* Al$_2$Hf$_2$NiPd$_3$ (#156): r2SCAN mean Hf Bader volume 13.9 Å³, mean Ni Bader volume 17.9 Å³, mean Pd Bader volume 22.6 Å³, mean Al Bader volume 8.1 Å³
* HfO$_6$V$_2$ (#12), evaluated at temperature T = 600 K: r2SCAN+U cubic-to-harmonic force ratio in percent at classical thermal displacements 21, four-phonon share of heat-carrying phonon scattering in per cent 17, percentage contribution of tunneling to thermal conductivity 15
* La$_3$O$_7$Ta (#2), hole carriers: r2SCAN + SOC (remark: The holes are so heavy that they may hop rather than move in bands, which the calculation assumes) Seebeck coefficient at 300 K and a carrier concentration of 1e+18 cm⁻³ 767 μV/K, Seebeck coefficient at 300 K and a carrier concentration of 1e+19 cm⁻³ 568 μV/K, Seebeck coefficient at 300 K and a carrier concentration of 1e+20 cm⁻³ 371 μV/K, Seebeck coefficient at 300 K and a carrier concentration of 1e+21 cm⁻³ 180 μV/K
* Pnnm RuAs2(001) on P63/mmc MoS2(0001): r2SCAN+rVV10 ideal work of separation (W$_{sep}$) 0.738 J/m², shortest film–substrate distance 2.48 Å, interfacial dipole energy -0.446 eV
* (0001)-oriented B8 AlP surface, half a plane of P termination above Al: r2SCAN surface energy σ 1.09 J/m²
* Hf$_3$Se (#63): r2SCAN bare intraband plasma frequency ħω_p 3.00 eV, smallest eigenvalue of the unscreened plasma frequency tensor 2.56 eV, lowest plasmon energy 19.44 eV, total solar absorptance of an opaque surface 45 %, visible transmittance T$_{vis}$ at a film thickness of 10 nm 18 %, hyperbolic window width 0.00 eV
* Ge$_2$PbRh$_3$ (#191): r2SCAN formation energy from the elements -0.39 eV atom⁻¹
* Co$_2$CrMn$_5$ (#139): r2SCAN bare intraband plasma frequency ħω_p 2.80 eV, smallest eigenvalue of the unscreened plasma frequency tensor 2.73 eV, lowest plasmon energy 14.76 eV, total solar absorptance of an opaque surface 45 %, visible transmittance T$_{vis}$ at a film thickness of 10 nm 18 %, hyperbolic window width 0.00 eV
* NASICON NaO$_{12}$P$_3$Sn$_2$ (#167), native tin interstitial: HSE06 (4+/2+) defect level above the top of the valence band 0.51 eV, (4+/2+) defect level below the bottom of the conduction band 4.85 eV, (0/2-) defect level above the top of the valence band 4.53 eV, (0/2-) defect level below the bottom of the conduction band 0.83 eV
* diamond cubic Si (#227), arsenic-boron pair (As$_\text{Si}$–B$_\text{Si}$): r2SCAN binding energy (energy released on pairing) for (As$_\text{Si}$-B$_\text{Si}$) (q = 0) from As$_\text{Si}$ (q = +1) + B$_\text{Si}$ (q = -1) 0.35 eV
* As$_4$SiSnZn$_2$ (#82), hole carriers: r2SCAN + SOC (remark: The undoped crystal's own electrons and holes change the coefficient by 10 μV/K or more up to 10¹⁸ per cm³ at 900 K, and the second set's often at heavier doping and lower temperature too. Those values hang on the gap, and on giving electrons and holes the same relaxation time. r2SCAN usually makes a gap too narrow. HSE06 gives these bands a gap of 1.31 eV) Seebeck coefficient at 300 K and a carrier concentration of 1e+18 cm⁻³ 449 μV/K, Seebeck coefficient at 300 K and a carrier concentration of 1e+19 cm⁻³ 263 μV/K, Seebeck coefficient at 300 K and a carrier concentration of 1e+20 cm⁻³ 118 μV/K, Seebeck coefficient at 300 K and a carrier concentration of 1e+21 cm⁻³ 45 μV/K
* Br$_6$K$_2$TiTl (#2): r2SCAN+U+rVV10 shifted to the HSE06 gap calculated absorption onset relative to the band gap 0.28 eV, photon energy at which the direct absorption coefficient reaches 10 μm⁻¹ 3.97 eV, direct absorption coefficient at 589 nm 0.00 per μm, photovoltaic efficiency limit of a 0.5 μm film from direct optical transitions 4.3 %
* CHf$_2$Si (#194): r2SCAN lowest optical phonon frequency at Γ (imaginary shown as negative) 64.47 1/cm
* Mg5Ag (R32): r2SCAN resistivity–mean free path product along the worst axis 16.5 ×10⁻¹⁶ Ω m²
* interface between PtSi and CdTe (001): r2SCAN interfacial energy σ 0.85 J/m²
* Br$_3$CsKLi (#63): r2SCAN+rVV10 E above hull 28 meV atom⁻¹, cohesive energy 3.19 eV atom⁻¹, density ρ 3.31 g/cc